Calculations on the (100) surface of HgS (space group Pmn21, orthorhombic) (d_slab = 15.3 Å) with r2SCAN yield a share of 589 nm light that the free film absorbs of 2.505 % and a share of 193 nm light that the free film absorbs of 24.14 %.